Bi₂Sn₂Se₅ (space group #164)
functional: HSE06+D3
volume of the unit cell: 240.3 Å³
number of atoms in the cell: 9
volume per atom: 26.70 Å³

HfZn₂Si (space group #123)
functional: r2SCAN+D3(BJ)-ATM
volume of the unit cell (4 atoms): 60.85 Å³
volume per atom: 15.21 Å³

Ca₂OPo (space group #129)
functional: PET-MAD-S 1.6 (machine-learned potential)
volume of the unit cell (8 atoms): 189.8 Å³
volume per atom: 23.72 Å³

ScMn₄B₃O₁₀ (space group #8)
functional: PBE+U
volume of the unit cell: 390.6 Å³
number of formula units Z: 2
volume per atom: 10.85 Å³

MgNi₅O₈ (space group #216)
functional: PBE+U
volume of the unit cell: 572.9 Å³
number of formula units Z: 4

La₄ScSbSe₂ (space group #10)
functional: HISS
volume of the unit cell: 250.1 Å³
number of formula units Z: 1

HfTiRh₆ (space group #123)
functional: HISS+SOC
volume of the unit cell: 113.6 Å³
number of formula units Z: 1
volume per atom: 14.20 Å³

InGaSb2 (space group C222)
functional: SevenNet-0 (machine-learned potential)
volume of the unit cell: 636.6 Å³
number of formula units Z: 6

manganese(II) selenide (space group #155)
functional: PBE
volume of the unit cell (hexagonal axes, 24 atoms): 469.2 Å³
volume per atom: 19.55 Å³

K₂ZrTe₃ (space group #11)
functional: r2SCAN
volume of the unit cell (12 atoms): 425.8 Å³

Rh₂Bi (space group #225)
functional: r2SCAN
volume of the unit cell: 233.3 Å³
number of atoms in the cell: 12

ScTa (space group #123)
functional: MACE-MPA-0 (machine-learned potential)
volume of the unit cell (2 atoms): 40.33 Å³

BaPt₂Cu₃ (space group #191)
functional: PET-OMAD-S (machine-learned potential)
volume of the unit cell (Z = 1): 104.7 Å³

Rb₂In₂SiGe₃O₁₂ (space group #1)
functional: r2SCAN
volume of the unit cell: 272.2 Å³
number of formula units Z: 1

CuSn (space group #11)
functional: LDA
volume of the unit cell (4 atoms): 69.53 Å³

Co₅BiO₈ (space group #166)
functional: PBE+U
volume of the unit cell (hexagonal axes): 488.0 Å³
number of atoms in the cell: 42

InNbCGe (space group #160)
functional: PET-MAD-S 1.6 (machine-learned potential)
remark: doubtful: it relaxed to a cell whose proportions differ from the given one's by over 8%
volume of the unit cell (hexagonal axes, 12 atoms): 231.1 Å³

Rb₃Y(IO₃)₆ (space group #2)
functional: r2SCAN
volume of the unit cell (28 atoms): 503.2 Å³
volume per atom: 17.97 Å³

ScTi₃P₂ (space group #107)
functional: r2SCAN
volume of the unit cell: 187.4 Å³
number of formula units Z: 2

Li₂MgCdSb₂ (space group #115)
functional: LDA
volume of the unit cell (6 atoms): 140.1 Å³

CsNaAg₂Se₂ (space group #164)
functional: HSE06
volume of the unit cell: 163.0 Å³
number of atoms in the cell: 6

Pb₂ZrSnO₆ (space group #25)
functional: revPBE
volume of the unit cell (10 atoms): 151.1 Å³

Sr₁₁In₇ (space group #225)
functional: r2SCAN
volume of the unit cell (Z = 8): 5653 Å³

CsNaMgI4 (space group I222)
functional: r2SCAN
volume of the unit cell (14 atoms): 669.1 Å³